Calculated properties

Cr3Si-type Ti$_{3}$Hg by PBE -> total magnetic moment 0.00 μB/formula unit
ZrVF6 [I4/mmm] by PBEsol -> total magnetic moment 0.00 μB/formula unit
CoPtNi2 [R-3m] by LDA (remark: another spin order may be lower) -> total magnetic moment 3.4 μB/formula unit
orthorhombic LaCrO3 by AM05 (remark: not the ground state) -> total magnetic moment 3.0 μB/formula unit
K$_{2}$Pt(CN)$_{4}$ [Pccn] by r2SCAN+rVV10 -> total magnetic moment 0.00 μB/formula unit
Rb$_{2}$Na$_{3}$FeO$_{4}$ [Ibam] by r2SCAN -> total magnetic moment 0.00 μB/formula unit
VGe3 [Pm-3n] by RPBE (remark: another spin order may be lower) -> total magnetic moment 1.64 μB/formula unit
CaSiN$_{2}$ [Pna2$_{1}$] by r2SCAN -> total magnetic moment 0.00 μB/formula unit
C$_{16}$H$_{24}$Cl$_{4}$CuN$_{2}$ [C2] by HSE06+D3 -> total magnetic moment 1.00 μB/formula unit
Fe$_{5}$GaPb$_{2}$ [I4/mmm] by PBEsol (remark: another spin order may be lower) -> total magnetic moment 11.80 μB/formula unit
TiVGe [P4/nmm] by r2SCAN (remark: the magnetic order is undecided) -> total magnetic moment 0.00 μB/formula unit
HgZn$_{17}$PdTe$_{18}$ [Pmn2$_{1}$] by r2SCAN -> total magnetic moment 0.00 μB/formula unit
Fe3Mo [Pm-3n] by WC (remark: doubtful) -> total magnetic moment 5.56 μB/formula unit
Cs2NaMnF6 [Fm-3m] by WC (remark: another spin order may be lower) -> total magnetic moment 4.0 μB/formula unit
Ba3Si2S [Cmmm] by r2SCAN -> total magnetic moment 0.00 μB/formula unit
LiSnF$_{5}$ [C2/c] by r2SCAN -> total magnetic moment 0.00 μB/formula unit
Ag$_{2}$HgSiS$_{4}$ [I$\bar{4}$2m] by r2SCAN -> total magnetic moment 0.00 μB/formula unit
LaAgBi10Ta4O28 [P1] by r2SCAN -> total magnetic moment 0.00 μB/formula unit
BaZr$_{4}$Si$_{2}$ [Aea2] by r2SCAN -> total magnetic moment 0.00 μB/formula unit
Y2Co3Ni [R-3m] by r2SCAN -> total magnetic moment 3.09 μB/formula unit
NaZn$_{2}$GaSe$_{4}$ [I$\bar{4}$2m] by r2SCAN -> total magnetic moment 0.00 μB/formula unit
Sr4Cu2O7 [P21/c] by HSE06 -> total magnetic moment 0.00 μB/formula unit
Hf$_{3}$Ir [I$\bar{4}$2m] by r2SCAN (remark: the magnetic order is undecided) -> total magnetic moment 0.22 μB/formula unit
CuAuO$_{2}$ [R$\bar{3}$m] by r2SCAN -> total magnetic moment 0.00 μB/formula unit